Calculated properties

ZnCoPu2O8 (Cmmm) was studied in r2SCAN+U, where its volume equals 12.2 Å³/atom. Within r2SCAN + spin-orbit coupling, TiNa2OS2 (P2_1/c, #14) is found to have a valence spin splitting of 0.00 meV, a valence spin splitting coefficient α of 0.00 eV Å, a conduction spin splitting of 0.00 meV and a conduction spin splitting coefficient α of 0.00 eV Å. the Al2MnO4 spinel (110) surface (terminated by a half-occupied layer of Al, with O beneath) was studied in r2SCAN+U, where its outer atoms move out from slab middle (Al) equals -0.51 Å. Within r2SCAN, AuTi2 (I4/mmm, #139) is found to have a density of 9.54 g/cm³, an energy above competing phases of 50 meV/atom, a cohesive energy of 4.63 eV/atom and a states at Fermi level of 0.36 per eV per atom. ZrSeCl (Pmmn, #59) was studied in r2SCAN+rVV10, where its interband ε2 (3 eV) equals 4.8 and its interband ε2 (5 eV) equals 4.2. Within r2SCAN, Cu3Pt4Mn (I4/mmm, #139) is found to have a net magnetic moment of 0.00 μB/atom. Within HISS, VNi3 (P63/mmc) is found to have a density of states within about 0.2 eV of the Fermi level of 0.501 states/eV per atom. SmAsO4 (I4_1/a, #88) was studied in r2SCAN, where its formation energy equals -2.59 eV/atom. Within DSH, Rb3InH6 (Fm-3m) (on the lattice of Rb3RhH6) is found to have a calculated band gap of 4.75 eV. Within PBEsol, Cd at the Al position in AlGaS2Se (Cm, #8) (site fraction 1/6) is found to have a substitution energy of 1.93 eV. the GaBaGe (0001) surface (P6_3/mmc, #194) (Ba-terminated, with Ga beneath) was studied in r2SCAN, where its work function equals 2.63 eV. Cu2GeS3 (Imm2, #44) was studied in r2SCAN, where its quadrupole coupling size (Ge) equals 38.9 MHz and its highest NQR line (Ge) equals 6.36 MHz. Pd9Zr2Tm (P4/mmm, #123) was studied in r2SCAN, where its bulk modulus equals 172 GPa. the Cu (001)–PtCoO2 (01−12) interface was studied in r2SCAN+rVV10 (remark: this method failed its lab check), where its work of separation equals 2.53 J/m², its work of adhesion (at most twice the metal's surface energy) equals 2.53 J/m² and its contact angle equals 75 degrees. Within r2SCAN, against HSE06's band edges, Ti at the In position in CuAu-ordered In0.5Ga0.5P (P-4m2, #115) is found to have a defect's donor level, below the conduction-band bottom of 1.04 eV, a defect's acceptor level, above the valence-band top of 1.57 eV and a defect's deepest level, from the nearer band edge of 0.71 eV. Within r2SCAN, Si16BC14N (Pmm2, #25) is found to have a volume of 10.4 Å³/atom. Within r2SCAN+U+rVV10, VHg3O2F6 (C2/m, #12) is found to have a Curie Weiss temperature of 0.95 K. Cr3P2O8 (P2_1/c, #14) was studied in r2SCAN+U shifted to the HSE06 gap, where its refractive index at long wavelengths equals 1.74, its electronic permittivity equals 3.02, its refractive index at 589 nm equals 1.76, its birefringence at long wavelengths equals 0.044, its birefringence at 589 nm equals 0.047 and its Abbe number equals 45. Within HSE06, the Ca–N complex (Ca_La–N_O) in rhombohedral AlLaO3 (R-3c, #167) (remark: the host may rearrange around Ca_La–N_O(0)) is found to have a binding energy (positive if they attract) (between neutral defects) of 1.37 eV. Within SevenNet-l3i5+D3(BJ) (machine-learned potential), the NbLa2LiO6 (010) surface (P2_1/c, #14) (5.8 Å thick) is found to have a surface energy of 1.19 J/m2. VNb4CN4 (P-6m2, #187) was studied in HSE12s+SOC, where its density of states within about 0.2 eV of the Fermi level equals 0.225 states/eV per atom. Within r2SCAN+rVV10, C12H32CuF2N4O4 (P-1, #2) is found to have a magnetisation of 0.028 T. the BeAu2 (103) surface (I4/mmm, #139) (Au-terminated, with Be beneath) was studied in r2SCAN, where its work function equals 5.15 eV. Within r2SCAN+U, CaV2O4 (C2221) is found to have a shear modulus of 105 GPa, a Young's modulus of 265 GPa, a Poisson ratio of 0.26, a density of 4.62 g/cm³, a hydrostatic bulk modulus of 183 GPa and a universal anisotropy index of 0.19.